At the DFT (PBEsol) level, In2Ga2P3As (P3m1, trigonal) shows a lowest ω_opt(Γ) (< 0 if imaginary) of 44.22 1/cm.
At the DFT (PBEsol) level, indium bismuthide (P4/nmm, tetragonal) (+0.8% biaxial strain in the (001) plane) shows a lowest ω_opt(Γ) (< 0 if imaginary) of 38.92 1/cm.
At the r2SCAN meta-GGA level, Ba2YAgO4 (P4/mmm) shows a lowest ω_opt(Γ) (< 0 if imaginary) of -27.35 1/cm.
At the DFT (PBEsol) level, Nb2W5 (R-3m, rhombohedral) (+0.5% biaxial strain in the (0001) plane) shows a lowest ω_opt(Γ) (< 0 if imaginary) of 140.3 1/cm.
At the DFT (PBEsol) level, Al3As2Sb (Imm2, orthorhombic) shows a lowest ω_opt(Γ) (< 0 if imaginary) of 71.55 1/cm.
According to DFT (PBEsol), Cu5Zn4Tl (P4/mmm, tetragonal) has a lowest ω_opt(Γ) (< 0 if imaginary) of 45.46 1/cm.
According to DFT (PBEsol), Sc4AlC2Sb (P-6m2, hexagonal) has a lowest ω_opt(Γ) (< 0 if imaginary) of 71.50 1/cm.
At the r²SCAN+rVV10 level, GeSb2SeTe3 (R3m, rhombohedral) shows a lowest ω_opt(Γ) (< 0 if imaginary) of 32.68 1/cm.
According to DFT (PBEsol), CoPdGe4 (R-3m, rhombohedral) (-1% biaxial strain in the (0001) plane) has a lowest ω_opt(Γ) (< 0 if imaginary) of 60.77 1/cm.
According to HSE12s, Mo3Cu (P2/m) has a lowest ω_opt(Γ) (< 0 if imaginary) of 86.89 1/cm.
At the DFT (PBEsol) level, Y2Co3RuGe4 (P-4m2) shows a lowest ω_opt(Γ) (< 0 if imaginary) of 86.59 1/cm.
According to DFT (PBEsol), MgZnSe2 (P3m1, trigonal) (at 1.5 GPa) has a lowest ω_opt(Γ) (< 0 if imaginary) of 46.98 1/cm, a κ_l,avg (300 K) of 9.920 W/(m·K), a basal-plane (⊥ c) lattice thermal conductivity at T = 300 K of 10.59 W/(m·K), a lattice thermal conductivity parallel to c (300 K) of 8.576 W/(m·K) and an isotropic average of the lattice thermal conductivity tensor at 300 K in the absence of isotopic disorder of 10.40 W/(m·K).
At the PET-OMat-S (machine-learned potential) level, Cd3Zn2Se2Te3 (R3m, rhombohedral) (-1.5% biaxial strain in the (0001) plane) shows a lowest ω_opt(Γ) (< 0 if imaginary) of 25.40 1/cm.
At the DFT (PBEsol) level, TaPd2 (Immm, orthorhombic) (+3.6% biaxial strain in the (001) plane, other dimensions held) shows a lowest ω_opt(Γ) (< 0 if imaginary) of 98.86 1/cm.
At the HSE06+D3(BJ) level, LaIBr2 (Cmc21, orthorhombic) (+2% uniaxial strain along [100], other dimensions held) shows a lowest ω_opt(Γ) (< 0 if imaginary) of 50.50 1/cm.
According to r²SCAN+D3(BJ), YPSe4 (P-1, triclinic) (at 0.5 GPa) has a lowest ω_opt(Γ) (< 0 if imaginary) of 56.52 1/cm.